{"compound": "Heusler Ru2MnGa", "space_group": "Fm-3m", "method": "GGA-PBE", "cell volume [Å³]": 214.7, "number of atoms in the cell": 16}
{"compound": "Zn3Ni2PtZr3", "space_group": "P-62m", "method": "DFT-LDA", "volume of the conventional unit cell (Z = 1) [Å³]": 137.7, "volume per atom [Å³]": 15.30}
{"compound": "ZrHf3C2N2", "space_group": "Pm", "method": "GGA-PBEsol", "unit cell volume [Å³]": 95.32, "number of formula units Z": 1}
{"compound": "GaZn2Lu3", "space_group": "P4/mmm", "method": "HSEsol", "unit-cell volume [Å³]": 124.3, "number of formula units Z": 1}
{"compound": "SbCl2F3", "space_group": "Cm", "method": "r²SCAN", "unit cell volume [Å³]": 272.6, "number of atoms in the cell": 12}
{"compound": "L10 AuPd", "space_group": "P4/mmm", "method": "DFT-LDA", "unit cell volume (Z = 1) [Å³]": 30.50, "volume per atom [Å³]": 15.25}
{"compound": "NiCu3Se4", "space_group": "P-43m", "method": "AM05", "cell volume V [Å³]": 154.9, "number of formula units Z": 1}
{"compound": "AgLi2F6", "space_group": "P42/mnm", "method": "r²SCAN", "volume of the unit cell (Z = 2) [Å³]": 201.4}
{"compound": "Cu3Ba3SiGe2", "space_group": "R32", "method": "GGA-PBE", "unit-cell volume (hexagonal axes, Z = 3) [Å³]": 705.1}
{"compound": "SnPd2Li", "space_group": "Fm-3m", "method": "rev-vdW-DF2", "conventional cell volume (Z = 4) [Å³]": 260.2, "volume per atom [Å³]": 16.26}
{"compound": "Mg2STe", "space_group": "R3m", "method": "SevenNet-l3i5+D3(BJ) (machine-learned potential)", "cell volume V (hexagonal axes) [Å³]": 326.2, "number of formula units Z": 3, "volume per atom [Å³]": 27.18}
{"compound": "Zr3Ru4Ge", "space_group": "Im-3m", "method": "HSE", "unit cell volume [Å³]": 256.4, "number of formula units Z": 2}
{"compound": "Nb4Cu3", "space_group": "P6/mmm", "method": "r²SCAN", "unit cell volume [Å³]": 106.3, "number of atoms in the cell": 7}
{"compound": "ordered Mg0.75Zn0.25O", "space_group": "R-3m", "method": "r²SCAN", "cell volume V (hexagonal axes) [Å³]": 225.6, "number of atoms in the cell": 24, "volume per atom [Å³]": 9.402}
{"compound": "Na2Pt2P2S7O", "space_group": "Cm", "method": "WC", "cell volume V (28 atoms) [Å³]": 605.7}
{"compound": "MgPbSe2", "space_group": "P4/mmm", "method": "MACE-MPA-0 (machine-learned potential)", "cell volume V (8 atoms) [Å³]": 187.1}